DFT results

## wurtzite CdSe (P63mc)
bond-order (force field) results
cell volume (Z = 2): 110.5 Å³